Task: estimate the PBEsol result for cubic K-Tl-Bi compound KTl₂Bi (space group Fm3̄m).
Answer: unit cell volume 509.4 Å³, number of formula units Z 4 and volume per atom 31.84 Å³

Q: What does LDA give for trigonal CsNaAsH (space group P3m1)?
A: The conventional cell volume is 104.4 Å³, the number of atoms in the cell is 4 and the volume per atom is 26.10 Å³.

Q: What does r2SCAN give for Ag2Ga5Al5 (space group C2/m)?
A: The cell volume is 417.4 Å³ and the number of formula units Z is 2.

Q: What does rigid-ion Morse (force field) give for orthorhombic Al₄SnSiO₁₀ (space group Amm2) (remark: doubtful: it relaxed to a cell whose proportions differ from the given one's by over 8%)?
A: The cell volume V is 322.1 Å³, the number of formula units Z is 2 and the volume per atom is 10.06 Å³.

Task: estimate the HSE06+D3 result for orthorhombic SiSe₂ (silicon diselenide) (space group Ibam).
Answer: unit cell volume 359.5 Å³, number of formula units Z 4 and volume per atom 29.96 Å³

Q: What does Stillinger-Weber (force field) give for trigonal cadmium zinc selenide CdZn₂Se₃ (space group P3m1)?
A: The unit cell volume is 145.8 Å³ and the number of formula units Z is 1.

Task: estimate the PBE result for orthorhombic Cs₅FeO₃I (space group Amm2).
Answer: unit cell volume (Z = 2) 759.4 Å³ and volume per atom 37.97 Å³

Q: What does PBEsol give for cubic W-Ir compound WIr (space group Pm3̄m)?
A: The conventional cell volume is 30.41 Å³ and the number of atoms in the cell is 2.

Task: estimate the PBEsol result for tetragonal strontium hafnium tin oxide Sr₂HfSnO₆ (space group I4/m).
Answer: conventional cell volume (Z = 2) 266.9 Å³

Task: estimate the r2SCAN result for NdNiSn2 (space group Cmcm).
Answer: unit-cell volume (16 atoms) 365.0 Å³

Task: estimate the r2SCAN result for Na2ThF6 (space group Immm).
Answer: unit-cell volume (Z = 2) 257.6 Å³

Q: What does r2SCAN+rVV10 give for orthorhombic Sc-Hf-Ta-Ir compound Sc₃Hf₂TaIr₆ (space group Cmmm)?
A: The unit-cell volume (Z = 2) is 399.8 Å³ and the volume per atom is 16.66 Å³.

Q: What does r2SCAN give for rhombohedral Li-Cu-Ag compound Li₂Cu₃Ag (space group R3̄m)?
A: The volume of the conventional unit cell (hexagonal axes, 18 atoms) is 264.2 Å³ and the volume per atom is 14.68 Å³.

Q: What does r2SCAN+rVV10 give for KCe2S4 (space group Fd-3m)?
A: The volume of the conventional unit cell (Z = 8) is 1727 Å³.

Q: What does rev-vdW-DF2 give for orthorhombic MnTiO₂Br₂ (space group Pmm2)?
A: The cell volume (6 atoms) is 111.9 Å³ and the volume per atom is 18.65 Å³.

Q: What does PET-OMAD-S (machine-learned potential) give for rhombohedral La-Y-Pd compound La₃Y₃Pd₈ (space group R3)?
A: The unit-cell volume (hexagonal axes) is 897.0 Å³ and the number of atoms in the cell is 42.

Task: estimate the PBE+D3 result for orthorhombic strontium stannate (space group Pnma).
Answer: unit cell volume (Z = 4) 271.5 Å³

Q: What does r2SCAN+rVV10 give for rhombohedral In₂SeS (space group R3m)?
A: The volume of the unit cell (hexagonal axes) is 334.6 Å³ and the number of formula units Z is 3.

Task: estimate the r2SCAN result for hexagonal strontium beryllium germanide SrBeGe (space group P6̄m2).
Answer: volume of the unit cell 66.06 Å³ and number of atoms in the cell 3

Q: What does r2SCAN give for tetragonal platinum aluminum oxide PtAlO₄ (space group I4₁md)?
A: The conventional cell volume (Z = 4) is 236.6 Å³.

Q: What does r2SCAN give for galaxite (manganese aluminate)?
A: The unit cell volume (Z = 8) is 555.9 Å³.

Q: What does CHGNet 0.3.0 (machine-learned potential) give for SnSi3 (space group R-3m)?
A: The volume of the conventional unit cell (hexagonal axes) is 573.5 Å³, the number of formula units Z is 6 and the volume per atom is 23.90 Å³.

Task: estimate the r2SCAN result for orthorhombic HfSnGe₂O₈ (space group Cmmm).
Answer: unit-cell volume 259.7 Å³, number of formula units Z 2 and volume per atom 10.82 Å³

Q: What does PBEsol give for orthorhombic HgZn₃S₂Se₂ (space group Pmm2)?
A: The unit-cell volume is 177.4 Å³ and the number of formula units Z is 1.